Calculations on the (010) face of KNa₂P₃O₉ (space group P-1, No. 2) (terminated by half a layer of O over K, half a layer of O and P, from the bulk band edges) with HSE06 yield a surface ionization energy of 8.4 eV.
Calculations on a (110) surface slab of ScCuSe₂ (scandium copper selenide) (thickness t ≈ 11 Å (ordered-cell indices)) with HSEsol yield an ionization energy of 5.7 eV.
With HSE06, we obtain for the (103) face of Cu(IO₃)₂ (space group P2₁/m, No. 11) (terminated by I over IO₃ (out of Cu₂I₂O₆), 2 O, I, O (out of 3 O), Cu₂IO₃ (out of Cu₂I₂O₆), 2 O, O and I, from the bulk band edges) a surface ionization energy of 5.8 eV.
With HSE06, we obtain for the (11-20) face of KPO₂NH (space group R-3, No. 148) (terminated by K over O, from the bulk band edges) a surface ionization energy of 6.8 eV.
Calculations on the (001) face of AgBiS (silver bismuth sulfide) (space group Pnma, No. 62) with r2SCAN+rVV10 yield a surface ionization energy of 4.7 eV.
With HSE06, we obtain for the (100) face of Ti₃O₃N₂ (space group Cmcm, No. 63) (terminated by Ti₃O₃N₂ over Ti₃O₃N₂, from the bulk band edges) a surface ionization energy of 6.4 eV.
With r²SCAN, we obtain for the (010) face of double perovskite Ca₂GaTaO₆ a surface ionization energy of 7.0 eV.
With r2SCAN+rVV10, we obtain for the (11-20) surface of Cd2ZnTe2Se (space group P3m1) a surface ionization energy of 5.6 eV.
With r2SCAN+rVV10, we obtain for the (0001) surface of MoSeS (space group P-3m1) a surface ionization energy of 6.0 eV.
Calculations on the (001) face of double perovskite Sr₂GdRuO₆ (terminated by 2 O over GdRu, from the bulk band edges) with HSE06 yield a surface ionization energy of 5.7 eV.
With LDA, we obtain for the (11-20) surface of Cd3HgTe4 (space group P3m1) (4.6 Å film) a surface ionization energy of 5.7 eV.
Calculations on the (010) surface of C12H12CdI2N6 (space group P-1) (ending in H over C and NH2, from the bulk band edges) with r2SCAN+rVV10 yield a surface ionization energy of 5.2 eV.
With HSE06, we obtain for the (011) face of Sr₂ZnF₆ (strontium zinc fluoride) (space group Cmce, No. 64) (terminated by half a layer of Sr over 3 F, half a layer of Sr, ZnF₄ (out of Zn₂F₆) and 2 Sr, from the bulk band edges) a surface ionization energy of 6.7 eV.
With r2SCAN+U, we obtain for the (100) face of Ni₂TiO₄ (nickel titanium oxide) (space group Fd-3m, No. 227) (terminated by half a layer of Ni₂O₄ over Ti, from the bulk band edges) a surface ionization energy of 7.0 eV.
Calculations on the (010) face of α-Na₂UO₄ (terminated by NaO over O, from the bulk band edges) with r²SCAN yield a surface ionization energy of 5.2 eV.
With r²SCAN, we obtain for the (100) surface of ScMnAsO (space group P4/nmm) (ending in ScMnAsO over ScMnAsO, from the bulk band edges) a surface ionization energy of 3.8 eV.